First-principles data

Compound & Space group & Theory & Result \\
\hline
tetragonal PdNiGe & P4/nmm, tetragonal & PET-OMat-S (machine-learned potential) & volume of the unit cell 83.00 Å³; number of atoms in the cell 6; volume per atom 13.83 Å³ \\
orthorhombic BaCa2RhO5 & Immm, orthorhombic & r2SCAN meta-GGA & unit cell volume (Z = 2) 247.9 Å³; volume per atom 13.77 Å³ \\
SrLuCuS3 & Cmcm & PET-OMAD-S (machine-learned potential) & cell volume V (24 atoms) 489.4 Å³ \\
PtAuNi2Si2 & P3m1 & r2SCAN meta-GGA & unit cell volume 83.87 Å³; number of atoms in the cell 6 \\
CaTi2Nb4N10 & Cm & r2SCAN meta-GGA & volume of the unit cell (34 atoms) 414.1 Å³; volume per atom 12.18 Å³ \\
Fe3Pt2Ni5 & P4/mmm & GGA-PBEsol & volume of the conventional unit cell 117.4 Å³; number of atoms in the cell 10; volume per atom 11.74 Å³ \\
orthorhombic Mg3La3Cu2AuZn3 & Imm2, orthorhombic & r2SCAN+SOC & conventional cell volume 516.4 Å³; number of atoms in the cell 24; volume per atom 21.52 Å³ \\
Y4AuZn & P4/mmm & SCAN+rVV10 & unit cell volume 158.4 Å³; number of formula units Z 1 \\
orthorhombic Rh12TiAl3 & Fmm2, orthorhombic & PET-MAD-S 1.6 (machine-learned potential) & unit cell volume 880.2 Å³; number of atoms in the cell 64 \\
A15 Ta3Si & Pm-3n & r2SCAN meta-GGA & unit cell volume 132.5 Å³; number of atoms in the cell 8 \\
trigonal Cs4RhCuC4 & P-3m1, trigonal & PET-OMat-S (machine-learned potential) & unit cell volume 292.9 Å³; number of atoms in the cell 10; volume per atom 29.29 Å³ \\
tetragonal SrMo2Si2C & P4/mmm, tetragonal & GGA-PBEsol & cell volume V 97.04 Å³; number of formula units Z 1 \\
LaAg2Zn3 & P6/mmm & r2SCAN meta-GGA & unit cell volume (6 atoms) 115.1 Å³ \\
hexagonal K3Na2AuP2 & P6_3/mmc, hexagonal & r2SCAN+rVV10 & unit cell volume (Z = 2) 452.2 Å³; volume per atom 28.26 Å³ \\
trigonal Mg3P2 & P-3m1, trigonal & GGA-PBEsol & unit-cell volume (5 atoms) 96.04 Å³ \\
LaAc2Bi3Te2 & I4/mmm & GGA-PBEsol & unit-cell volume 555.0 Å³; number of atoms in the cell 16 \\
tetragonal Mg5Ag3 & I4/mcm, tetragonal & r2SCAN meta-GGA & conventional cell volume (32 atoms) 618.9 Å³ \\
Au7Cu2 & P-62m & GGA-PBEsol & unit-cell volume (Z = 1) 143.8 Å³ \\
monoclinic Ir5Bi & C2/m, monoclinic & r2SCAN meta-GGA & unit-cell volume (156 atoms) 2769 Å³; volume per atom 17.75 Å³ \\
orthorhombic NiAgSn8 & C222, orthorhombic & GGA-PBEsol & unit cell volume 471.5 Å³; number of formula units Z 2; volume per atom 23.57 Å³ \\
zinc-blende BeS & F-43m & PET-OMAD-S (machine-learned potential) & cell volume V (Z = 4) 113.4 Å³; volume per atom 14.17 Å³ \\
monoclinic C10H22N4S2 & P2_1/c, monoclinic & r2SCAN+rVV10 & conventional cell volume (76 atoms) 706.0 Å³ \\
monoclinic Ba4AsSbBr2 & P2/m, monoclinic & B1WC & volume of the unit cell 312.3 Å³; number of atoms in the cell 8 \\
gray tin (Sn) & - & PBEsol+D3(BJ) & volume of the unit cell 270.5 Å³; number of atoms in the cell 8 \\
Zn3SnTe4 & I-42m & r2SCAN meta-GGA & unit cell volume 519.0 Å³; number of formula units Z 2; volume per atom 32.44 Å³ \\
orthorhombic ordered NiGe0.5Si0.5 & Pmc2_1, orthorhombic & MACE-MPA-0 (machine-learned potential) & unit cell volume (8 atoms) 102.9 Å³ \\
monoclinic Ba5Co5O13F & Cc, monoclinic & r2SCAN+U & unit-cell volume 1373 Å³; number of formula units Z 4 \\
ScAlPAs & Cc & PET-OMat-S (machine-learned potential) & volume of the unit cell (Z = 4) 396.1 Å³ \\
triclinic ordered Sn0.25Ge0.625Si0.125 & P1, triclinic & r2SCAN meta-GGA & cell volume V 203.0 Å³; number of atoms in the cell 8; volume per atom 25.38 Å³ \\
monoclinic Co2Rh & Cm, monoclinic & r2SCAN meta-GGA & unit-cell volume 144.0 Å³; number of formula units Z 4 \\
Ag4CaAs2 & R-3m & r2SCAN+D3(BJ) & conventional cell volume (hexagonal axes, Z = 3) 405.8 Å³ \\
rhombohedral KRuO3 & R-3, rhombohedral & r2SCAN+rVV10 & cell volume V (hexagonal axes, 30 atoms) 429.0 Å³ \\